BeCd3Te4 [I-42m, tetragonal]
functional: N12
remark: without LO-TO splitting
highest phonon wavenumber at q = 0 (without LO–TO splitting): 425 cm-1

C12H16MgO8 [P21/c]
functional: r2SCAN+rVV10
remark: without LO-TO splitting
highest phonon wavenumber at q = 0 (without LO–TO splitting): 3363 cm-1

monoclinic BaIrO3 [C2/m]
functional: DFT (r2SCAN)
remark: has imaginary modes; without LO-TO splitting
highest phonon wavenumber at q = 0 (without LO–TO splitting): 641 cm-1

BaCaFe4O8 [P-31m, trigonal]
functional: r2SCAN+U
remark: without LO-TO splitting
highest phonon wavenumber at q = 0 (without LO–TO splitting): 804 cm-1

bismuth scandate (BiScO3) [R-3, rhombohedral]
functional: DFT (r2SCAN)
remark: without LO-TO splitting
highest phonon wavenumber at q = 0 (without LO–TO splitting): 575 cm-1

Ca2Pd4As3Sb [P-4m2]
functional: PET-OMat-S (machine-learned potential)
remark: without LO-TO splitting
highest phonon wavenumber at q = 0 (without LO–TO splitting): 227 cm-1

Ac2O3 [P-3m1], at 12 GPa
functional: hybrid DFT (HSE06)
remark: without LO-TO splitting
highest phonon wavenumber at q = 0 (without LO–TO splitting): 455 cm-1

Fe5Al4Si [P4/mmm, tetragonal]
functional: DFT (PBEsol)
remark: without LO-TO splitting
highest phonon wavenumber at q = 0 (without LO–TO splitting): 375 cm-1